## NbReSi (space group P-62m)
a learned potential, harmonic, at constant volume, on a structure that the potential relaxed and DFT didn't results
harmonic heat capacity at 298 K by a learned potential: 66.0 J/(mol K)

## Sr2PdC3 (space group P3m1, No. 156)
a learned potential, harmonic, at constant volume, on a structure that the potential relaxed and DFT didn't results
harmonic heat capacity at 298 K by a learned potential: 101.4 J/(mol K)

## LiCa2IrN2 (space group Pmmm, No. 47)
a learned potential, harmonic, at constant volume, on a structure that the potential relaxed and DFT didn't results
harmonic heat capacity at 298 K by a learned potential: 121.8 J/(mol K)

## CsPH2 (space group P21/m, No. 11)
a learned potential, harmonic, at constant volume, on a structure that the potential relaxed and DFT didn't results
harmonic heat capacity at 298 K by a learned potential: 72.0 J/(mol K)